crystal, space group, theory, calculated band gap [eV]
rhombohedral Al2SbAs, R3m, QSGW, 1.71
Zr3Ag, Pm-3m, r2SCAN+rVV10, 0.00